DFT results

PbNb2O6 (C2/m) by PBEsol (remark: without LO-TO splitting) => highest Γ-point phonon frequency 819 cm⁻¹
Ba3In2O6 (I4/mmm) by PBEsol (remark: doubtful) => reflectance (589 nm) 13.77 %
Sr2Pd4In3 intermetallic (Cmce) by r2SCAN => ρ 7.97 g/cm3, energy above the lowest-energy combination of other phases 31 meV/atom, cohesion energy 3.71 eV/atom, electronic DOS g(E_F) 0.43 per eV per atom
chalcopyrite InGaP2 (I-42d), P on Ga's site, in the growth that favours it most by r2SCAN with HSE06 band edges => formation energy (charge +2, Fermi level at VBM) -0.27 eV, formation energy (charge +1, Fermi level at VBM) 0.79 eV, formation energy (charge 0, Fermi level at VBM) 1.89 eV, formation energy (charge -1, Fermi level at VBM) 3.81 eV, formation energy (charge -2, Fermi level at VBM) 5.93 eV, formation energy (charge -3, Fermi level at VBM) 8.72 eV
CsYLuF7 (Amm2) by r2SCAN => frequency of the lowest Γ-point optical mode (negative values denote imaginary frequencies) 51.19 cm⁻¹, average high-frequency dielectric constant 2.224, direction-averaged n(0) 1.491
Mg2In5Ga2 intermetallic (P-1) by r2SCAN => unsigned quadrupole coupling constant (QCC) of Ga 13.0 MHz, highest-frequency Ga NQR line 6.85 MHz
EuH2 (europium hydride) (P63/mmc) by r2SCAN+U => average spin moment per Eu atom including induced moments 7 Bohr magnetons
TiCoP (P21/m) by r2SCAN => E_form -1.11 eV/atom